When CuTa3O8 (Ibam) is calculated with DFT (r2SCAN), the ΔEf is -2.74 eV/atom.

When the neutral Hf vacancy in HfZr2O (Pnna) (32-atom cell) is calculated with DFT (r2SCAN), the DOS within ~0.4 eV of EF is 0.561 states/eV per atom.

When NiMnV4O12 (C2) is calculated with r²SCAN+U and HSE06, the highest infrared-active longitudinal optical mode frequency is 1028 cm⁻¹.

We ran DFT (r2SCAN) on NdThCN (P4/nmm) (remark: 4f levels left out) and found that its computed E_gap is 0.00 eV.

When BaZrS4 (C2/c) (on the lattice of BaTiS4) is calculated with hybrid DFT (HSE06), the mean nearest-neighbour (NN) spacing is 2.373 Å and the average distance from the Zr site to its 6 nearest neighbors is 2.543 Å.

When Sc2HfPt2 (P4/mbm) is calculated with DFT (r2SCAN), the unscreened intraband plasma energy is 3.00 eV, the minimum unscreened plasma energy over polarizations is 2.83 eV, the ħω of the lowest plasmon is 11.80 eV, the localized surface plasmon resonance quality factor −ε1/ε2 at 633 nm is 0.36, the solar absorptance αs (opaque) is 40 % and the T_vis of a 10 nm film is 26 %.

We ran r²SCAN with independent particles and HSE06's gap, at long wavelengths on Ti5WO13 (C2) (gap: HSE06, wavelength: 589, thickness: 500) and found that its static refractive index in the independent-particle approximation is 2.43 and its zero-frequency birefringence at the independent-particle level is 0.106.

We ran DFT (r2SCAN) on Au5Sn (P-1) and found that its maximum ρλ over the transport axes is 12.7 ×10⁻¹⁶ Ω m².